DFT results

CrB-type vanadium monoboride in #63 was studied in r²SCAN, where its cell volume V (Z = 4) equals 71.92 Å³ and its volume per atom equals 8.989 Å³. Ag3ZnAl2 in #59 was studied in r²SCAN+rVV10, where its volume of the unit cell equals 190.4 Å³ and its number of formula units Z equals 2. Ti4C in P21/m was studied in r²SCAN, where its conventional cell volume equals 150.0 Å³ and its number of atoms in the cell equals 10. Within PBE, Li2CuBi in #225 is found to have a conventional cell volume of 278.9 Å³ and a number of formula units Z of 4. Al3V3O8 in #166 was studied in r²SCAN, where its unit cell volume (hexagonal axes, Z = 3) equals 409.1 Å³. Within r²SCAN, NbWB2 in #109 is found to have a unit-cell volume of 173.1 Å³, a number of atoms in the cell of 16 and a volume per atom of 10.82 Å³. NaAgCrO5 in C2/c was studied in r²SCAN+U, where its volume of the unit cell equals 423.7 Å³ and its number of atoms in the cell equals 32. Within HSE06, VGa3 in #139 is found to have a conventional cell volume (Z = 2) of 115.2 Å³. Ca4NiAu7 in #1 was studied in r²SCAN, where its volume of the unit cell equals 259.8 Å³, its number of atoms in the cell equals 12 and its volume per atom equals 21.65 Å³. Within HSE06+D3, WMoS4 in #187 is found to have a cell volume V of 101.0 Å³ and a number of formula units Z of 1. Within PBEsol, Cs2MoF5 in #123 (remark: not the ground state) is found to have a unit cell volume of 179.3 Å³ and a number of formula units Z of 1. TiPdGe in #189 was studied in PBEsol, where its conventional cell volume equals 137.2 Å³, its number of formula units Z equals 3 and its volume per atom equals 15.25 Å³. CrTiO3 in #10 was studied in r²SCAN+U, where its unit-cell volume equals 217.6 Å³ and its number of formula units Z equals 4. CaAuGa6 in #123 was studied in r²SCAN, where its conventional cell volume equals 156.6 Å³ and its number of atoms in the cell equals 8. Within PBEsol, BAl3P2As2 in #25 is found to have a cell volume (8 atoms) of 153.4 Å³ and a volume per atom of 19.18 Å³. Within MACE-MPA-0 (machine-learned potential), Sn4STe3 in Pm is found to have a unit cell volume of 255.0 Å³ and a number of atoms in the cell of 8.